Boltzmann equation in PET-MAD, on a structure that the potential relaxed and DFT didn't predicts that NaRhGeO4 in P21/m (temperature: 300) has a wave-like tunneling fraction of κL at 300 K from the Boltzmann transport equation with a machine learning potential of 3.91 %, a four-phonon scattering fraction for heat-carrying phonons at 300 K (BTE, MLIP) of 9.2 %, a cutoff MFP giving half of the total lattice thermal conductivity at 300 K by the BTE with a machine-learned force field of 26.0 nm, a κ_lat (a axis, 300 K, MLIP-BTE) of 17.75 W/(m·K), a lattice thermal conductivity along the b axis at 300 K from the Boltzmann transport equation with a machine-learning potential of 12.97 W/(m·K) and a c-axis lattice thermal conductivity at 300 K from the Boltzmann transport equation with a machine-learned potential of 3.58 W/(m·K).
Boltzmann equation in PET-MAD, on a structure that the potential relaxed and DFT didn't gives CsKCdSiTe4 in C2/c (temperature: 300) a wave-like tunneling fraction of κL at 300 K from the Boltzmann transport equation with a machine learning potential of 46.24 %, a four-phonon scattering fraction for heat-carrying phonons at 300 K (BTE, MLIP) of 10.5 %, a cutoff MFP giving half of the total lattice thermal conductivity at 300 K by the BTE with a machine-learned force field of 10.5 nm, a κ_lat (a axis, 300 K, MLIP-BTE) of 0.28 W/(m·K), a lattice thermal conductivity along the b axis at 300 K from the Boltzmann transport equation with a machine-learning potential of 0.27 W/(m·K) and a c-axis lattice thermal conductivity at 300 K from the Boltzmann transport equation with a machine-learned potential of 0.24 W/(m·K).
Boltzmann equation in PET-MAD, on a structure that the potential relaxed and DFT didn't predicts that LiSiS in P-3m1 (temperature: 300) has a wave-like tunneling fraction of κL at 300 K from the Boltzmann transport equation with a machine learning potential of 1.28 %, a four-phonon scattering fraction for heat-carrying phonons at 300 K (BTE, MLIP) of 24.2 %, a cutoff MFP giving half of the total lattice thermal conductivity at 300 K by the BTE with a machine-learned force field of 21.1 nm, a κ_lat (a axis, 300 K, MLIP-BTE) of 15.72 W/(m·K), a lattice thermal conductivity along the b axis at 300 K from the Boltzmann transport equation with a machine-learning potential of 15.72 W/(m·K) and a c-axis lattice thermal conductivity at 300 K from the Boltzmann transport equation with a machine-learned potential of 4.64 W/(m·K).
Boltzmann equation in PET-MAD, on a structure that the potential relaxed and DFT didn't predicts that magnesium arsenide (Mg3As2) in Ia-3 (temperature: 300) has a wave-like tunneling fraction of κL at 300 K from the Boltzmann transport equation with a machine learning potential of 8.97 %, a four-phonon scattering fraction for heat-carrying phonons at 300 K (BTE, MLIP) of 4.4 %, a cutoff MFP giving half of the total lattice thermal conductivity at 300 K by the BTE with a machine-learned force field of 83.2 nm, a κ_lat (a axis, 300 K, MLIP-BTE) of 4.81 W/(m·K), a lattice thermal conductivity along the b axis at 300 K from the Boltzmann transport equation with a machine-learning potential of 4.81 W/(m·K) and a c-axis lattice thermal conductivity at 300 K from the Boltzmann transport equation with a machine-learned potential of 4.81 W/(m·K).
Boltzmann equation in PET-MAD, on a structure that the potential relaxed and DFT didn't predicts that Li2Si2O5 in Pmmn (temperature: 300) has a wave-like tunneling fraction of κL at 300 K from the Boltzmann transport equation with a machine learning potential of 1.68 %, a four-phonon scattering fraction for heat-carrying phonons at 300 K (BTE, MLIP) of 9.9 %, a cutoff MFP giving half of the total lattice thermal conductivity at 300 K by the BTE with a machine-learned force field of 29.5 nm, a κ_lat (a axis, 300 K, MLIP-BTE) of 47.97 W/(m·K), a lattice thermal conductivity along the b axis at 300 K from the Boltzmann transport equation with a machine-learning potential of 10.96 W/(m·K) and a c-axis lattice thermal conductivity at 300 K from the Boltzmann transport equation with a machine-learned potential of 9.17 W/(m·K).
Boltzmann equation in PET-OMat, on a structure that the potential relaxed and DFT didn't predicts that Mg3NiO4 in P4/mmm (temperature: 300, grain: 20) has a wave-like tunneling fraction of κL at 300 K from the Boltzmann transport equation with a machine learning potential of 2.14 %, a four-phonon scattering fraction for heat-carrying phonons at 300 K (BTE, MLIP) of 6.7 %, a cutoff MFP giving half of the total lattice thermal conductivity at 300 K by the BTE with a machine-learned force field of 79.5 nm, a κ_lat (a axis, 300 K, MLIP-BTE) of 26.00 W/(m·K), a lattice thermal conductivity along the b axis at 300 K from the Boltzmann transport equation with a machine-learning potential of 26.00 W/(m·K) and a c-axis lattice thermal conductivity at 300 K from the Boltzmann transport equation with a machine-learned potential of 22.64 W/(m·K).